## Ta2Si in P6222
r2SCAN results
net moment: 0.00 μB/formula unit

## LiCaVO4 in I-4
r2SCAN results
total magnetic moment: 0.00 μB/formula unit

## Li3AgSe2 in Ibam
r2SCAN results
total magnetization: 0.00 μB per formula unit

## Fe2CrMn in Immm
GAM results
remark: doubtful
total spin moment: 5.41 μB/formula unit

## Ni3Fe2Co in P1
BEEF-vdW results
remark: another spin order may be lower
magnetic moment per formula unit: 8.84 μB

## D022 VNi3
r2SCAN results
magnetic moment: 0.00 μB/formula unit

## Tl6Ti2O7 in R-3
r²SCAN+rVV10 results
net moment per formula unit: 0.00 μB

## Cu2BeSiSe2S2 in C2
HSE06 results
total magnetic moment per formula unit: 0.00 μB